Calculated properties

Task: estimate the r²SCAN+U result for LiInNpBr6 (P-31c, no. 163).
Answer: ΔE_hull 114 meV atom⁻¹ and D_calc 4.44 g/cm^3

Q: What does r²SCAN+U+rVV10 give for Tl2CrCl5 (P4/mmm, no. 123)?
A: The ΔE_hull is 53 meV atom⁻¹, the D_calc is 4.77 g/cm^3 and the ΔE_f with SOC is -1.227 eV per atom.

Task: estimate the r2SCAN result for cubic perovskite BaNpO3.
Answer: ΔE_hull 44 meV atom⁻¹, atomisation energy per atom 6.37 eV per atom, D_calc 8.05 g/cm^3 and ΔE_f with SOC -3.393 eV per atom

Q: What does r²SCAN+U give for Ba2NiF6 (Cmce)?
A: The ΔE_hull is 113 meV atom⁻¹ and the D_calc is 4.68 g/cm^3.

Task: estimate the r²SCAN+rVV10 result for Rb2WS4 (Pnma, no. 62).
Answer: ΔE_hull 0.0 meV atom⁻¹, atomisation energy per atom 4.36 eV per atom, D_calc 3.85 g/cm^3 and ΔE_f with SOC -1.160 eV per atom

Q: What does r²SCAN+rVV10 give for C16H28CuN2O10S4 (P-1, no. 2)?
A: The ΔE_hull is 136 meV atom⁻¹, the atomisation energy per atom is 4.46 eV per atom and the D_calc is 1.75 g/cm^3.

Task: estimate the r²SCAN+rVV10 result for C10H10BrF6N2P (P21/c, no. 14).
Answer: ΔE_hull 221 meV atom⁻¹, atomisation energy per atom 4.71 eV per atom and D_calc 1.97 g/cm^3

Q: What does r2SCAN give for antiperovskite Ca3SnO (Pm-3m, no. 221)?
A: The ΔE_hull is 0.0 meV atom⁻¹, the atomisation energy per atom is 4.28 eV per atom, the D_calc is 3.79 g/cm^3 and the ΔE_f with SOC is -1.808 eV per atom.